First-principles data

Au2CuSn (Pm) by GGA-PBEsol → unit-cell volume (4 atoms) 71.46 Å³
Co3Pd2Si5 (P4/mmm) by GGA-PBEsol → unit cell volume 117.3 Å³, number of atoms in the cell 10
Li2MnTeO6 (R3) by r2SCAN+U → cell volume (hexagonal axes) 282.0 Å³, number of formula units Z 3, volume per atom 9.400 Å³
TaTi2CN2 (Cm) by r²SCAN → unit-cell volume 124.9 Å³, number of atoms in the cell 12
TaTi3Si4 (Cmc2_1) by r²SCAN → unit cell volume 474.0 Å³, number of atoms in the cell 32, volume per atom 14.81 Å³
GaSc5N6 (Amm2) by PET-OMAD-S (machine-learned potential) → unit cell volume 307.0 Å³, number of atoms in the cell 24, volume per atom 12.79 Å³
CdHfN2 (R-3m) by HSE12 → cell volume (hexagonal axes, Z = 3) 149.8 Å³
Na4In4As3P (P1) by GGA-PBEsol → conventional cell volume 313.3 Å³, number of formula units Z 1
Mg (I4/mmm) by MEAM (force field) (remark: doubtful: it relaxed to a cell whose proportions differ from the given one's by over 8%) → conventional cell volume 45.66 Å³, number of atoms in the cell 2
Zr4InB2Se (P-6m2) by SevenNet-0 (machine-learned potential) → volume of the conventional unit cell 147.2 Å³, number of atoms in the cell 8
orthorhombic ZnSnN2 (Pna2_1) by r2SCAN+rVV10 → unit cell volume (Z = 4) 213.6 Å³, volume per atom 13.35 Å³
Ga2AlAs2Bi (I-4m2) by GGA-PBE → cell volume (Z = 2) 319.6 Å³, volume per atom 26.64 Å³
V3CN2 (Amm2) by r²SCAN → unit cell volume 112.6 Å³, number of formula units Z 2, volume per atom 9.383 Å³
baddeleyite-type TiO2 (P21/c) by LDA → cell volume 111.1 Å³, number of atoms in the cell 12
TiAl8C7 (R-3m) by r²SCAN → unit cell volume (hexagonal axes) 541.0 Å³, number of formula units Z 3
alpha-PbO2-type GeO2 by GGA-PBE → unit-cell volume 114.6 Å³, number of formula units Z 4, volume per atom 9.546 Å³
ZnPd3 (P63/mmc) by r2SCAN+rVV10 → conventional cell volume 114.9 Å³, number of formula units Z 2
SnGe5Pb2 (R3m) by GGA-PBEsol → volume of the conventional unit cell (hexagonal axes) 673.9 Å³, number of atoms in the cell 24, volume per atom 28.08 Å³
Tl2MoI6 (R-3) by r2SCAN+U+rVV10 → unit cell volume (hexagonal axes) 1026 Å³, number of formula units Z 3
NbW4 (I4/m) by r²SCAN → unit cell volume (10 atoms) 162.6 Å³, volume per atom 16.26 Å³
BaMgZnGa2 (F222) by r²SCAN → unit-cell volume (Z = 4) 474.3 Å³, volume per atom 23.71 Å³
ScAlSi (I4/mmm) by SG4 → volume of the conventional unit cell (12 atoms) 203.1 Å³, volume per atom 16.93 Å³
FrRbI2 (R-3m) by r2SCAN+rVV10 → unit cell volume (hexagonal axes, 12 atoms) 647.3 Å³
Ba4MgIn (P4/mmm) by N12 → volume of the conventional unit cell (6 atoms) 284.1 Å³